[RPBE] PbTiO2S (P4mm): unit cell volume (Z = 1) = 88.38 Å³
[DFT-PBEsol] AlBr₆Mg (Fm3̄m): unit cell volume = 1065 Å³, number of formula units Z = 4
[MACE-MPA-0 (machine-learned potential)] GeO₈Si₂Sn (P3m1): unit cell volume = 248.3 Å³, number of atoms in the cell = 12
[DFT-PBEsol] B20 GeRu: unit cell volume = 115.4 Å³, number of formula units Z = 4